hybrid DFT (HSE06) run on tetragonal Ag2 Mg1 Se4 Si1 (I4̄, #82) finished: magnetic moment per formula unit = 0.00 μB
hybrid DFT (HSE06) run on Pb3Ga4O6(AsO4)2 (P321) finished: magnetic moment per formula unit = 0.00 μB
DFT (r2SCAN) run on monoclinic Ni3 Rh8 (C2/m, #12) finished: magnetic moment per formula unit = 0.00 μB
r2SCAN+rVV10 run on K2Ti2As2H (I4/mmm) finished: magnetic moment per formula unit = 0.00 μB
DFT (r2SCAN) run on orthorhombic La2 Mg1 Mn1 O8 Sr2 (Pmm2, #25) finished: magnetic moment per formula unit = 0.00 μB
DFT-LDA run on Y2Mn3FeSi4 (P-4m2) finished: magnetic moment per formula unit = 5.91 μB
DFT (r2SCAN) run on tetragonal Co1 Sn1 Y1 (P4/nmm, #129) finished: magnetic moment per formula unit = 0.00 μB
DFT (r2SCAN) run on monoclinic Fe1 Ni1 (C2/m, #12) finished: magnetic moment per formula unit = 3.52 μB
DFT (r2SCAN) run on tetragonal Fe2 Mg1 Mn1 N1 (P4/mmm, #123) (remark: another spin order may be lower) finished: magnetic moment per formula unit = 8.20 μB
BEEF-vdW run on monoclinic Mn2 Pd1 Pt1 Te8 (C2/m, #12) (remark: another spin order may be lower) finished: magnetic moment per formula unit = 5.00 μB
r2SCAN+rVV10 run on orthorhombic Ag1 K1 S3 U1 (Cmcm, #63) finished: magnetic moment per formula unit = 2.00 μB
r2SCAN+D4 run on trigonal Au1 Ir1 Te4 (P3̄m1, #164) finished: magnetic moment per formula unit = 0.00 μB
DFT (PBEsol) run on orthorhombic Mg1 Mn1 Se1 Te1 (Pmm2, #25) (remark: another spin order may be lower) finished: magnetic moment per formula unit = 5.0 μB
DFT (PBE) run on tetragonal B2 Co5 Sc2 V1 (P4/mbm, #127) finished: magnetic moment per formula unit = 0.00 μB
DFT (r2SCAN) run on rhombohedral Cd1 F6 Mo1 (R3̄, #148) finished: magnetic moment per formula unit = 2.0 μB
DFT (r2SCAN) run on tetragonal Al1 La1 Pb1 (I4₁md, #109) finished: magnetic moment per formula unit = 0.00 μB
DFT (r2SCAN) run on Zr2Ga (I4/mcm) finished: magnetic moment per formula unit = 0.00 μB
TASK run on tetragonal Cl1 Fe1 O4 W1 (P4/nmm, #129) (remark: not the ground state) finished: magnetic moment per formula unit = 5.00 μB
r2SCAN+rVV10 run on orthorhombic Cs1 Ge1 Pt1 Rb1 (Ama2, #40) finished: magnetic moment per formula unit = 0.00 μB
r2SCAN+rVV10 run on orthorhombic Bi2 Li3 Y1 (Pmn2₁, #31) finished: magnetic moment per formula unit = 0.00 μB
r2SCAN+rVV10 run on Ag3TaS4 (P-43m) finished: magnetic moment per formula unit = 0.00 μB
DFT (r2SCAN) run on trigonal Bi2 Mn2 Sr1 (P3̄m1, #164) finished: magnetic moment per formula unit = 0.00 μB
DFT (r2SCAN) run on CrRu2Ga (Fm-3m) (remark: other calculations of this phase find no net moment) finished: magnetic moment per formula unit = 1.28 μB
DFT (r2SCAN) run on cubic Cu2 Ni1 Si1 (F4̄3m, #216) finished: magnetic moment per formula unit = 0.00 μB
hybrid DFT (HSE06) run on cubic Ag1 F3 Mn1 (Pm3̄m, #221) finished: magnetic moment per formula unit = 0.00 μB
r2SCAN+rVV10 run on orthorhombic Ga2 Mg1 N4 Si1 (Pmn2₁, #31) finished: magnetic moment per formula unit = 0.00 μB
r2SCAN+rVV10 run on LiSO3Cl (C2/m) finished: magnetic moment per formula unit = 0.00 μB
LDA+U run on half-Heusler ErNiBi (remark: other calculations of this phase find no net moment) finished: magnetic moment per formula unit = 3.01 μB
r2SCAN+U run on orthorhombic ferric antimonate (FeSbO₄) (Cmmm, #65) finished: magnetic moment per formula unit = 0.00 μB
HSEsol run on Aurivillius-phase barium bismuth tantalate (I4/mmm, #139) finished: magnetic moment per formula unit = 0.00 μB
DFT (r2SCAN) run on Li5Cd2GaGe2O10 (P21) finished: magnetic moment per formula unit = 0.00 μB
DFT (PBE) run on CoPtPdZn (Pmm2) (remark: another spin order may be lower) finished: magnetic moment per formula unit = 2.34 μB